{"compound": "Ge2Bi2S2Te3", "space_group": "Cm", "method": "DFT-LDA", "volume of the conventional unit cell [Å³]": 504.5, "number of formula units Z": 2}
{"compound": "BaSr2O3", "space_group": "P-3m1", "method": "r2SCAN meta-GGA", "volume of the conventional unit cell (Z = 1) [Å³]": 111.2}
{"compound": "ferroelectric LiNbO3", "space_group": "R3c", "method": "rSCAN", "volume of the conventional unit cell (hexagonal axes) [Å³]": 321.7, "number of formula units Z": 6}
{"compound": "Hf2V2C3N", "space_group": "C2/m", "method": "PET-OMAD-S (machine-learned potential)", "volume of the conventional unit cell [Å³]": 164.1, "number of atoms in the cell": 16}
{"compound": "HoPd2Ge2", "space_group": "I4/mmm", "method": "r2SCAN meta-GGA", "volume of the conventional unit cell (Z = 2) [Å³]": 180.3, "volume per atom [Å³]": 18.03}
{"compound": "CF", "space_group": "P63mc", "method": "r2SCAN+rVV10", "volume of the conventional unit cell [Å³]": 64.00, "number of atoms in the cell": 8}
{"compound": "Li", "space_group": "Im-3m", "method": "DFT (PBE)", "volume of the conventional unit cell (2 atoms) [Å³]": 40.64}
{"compound": "AgSn", "space_group": "P6_3/mmc", "method": "LAK", "volume of the conventional unit cell (4 atoms) [Å³]": 103.6}
{"compound": "tetrafluorosilane", "space_group": "I-43m", "method": "rVV10", "remark": "doubtful: two programs disagree under rVV10", "volume of the conventional unit cell (Z = 2) [Å³]": 152.1}
{"compound": "simple cubic phosphorus", "method": "optB86b-vdW", "volume of the conventional unit cell [Å³]": 14.70, "number of atoms in the cell": 1, "volume per atom [Å³]": 14.70}
{"compound": "Na4LaPtSi3", "space_group": "Pmmn", "method": "r2SCAN meta-GGA", "volume of the conventional unit cell (Z = 2) [Å³]": 479.3}
{"compound": "SbAlPAs", "space_group": "P3m1", "method": "DFT (PBEsol)", "volume of the conventional unit cell [Å³]": 105.8, "number of formula units Z": 1, "volume per atom [Å³]": 26.45}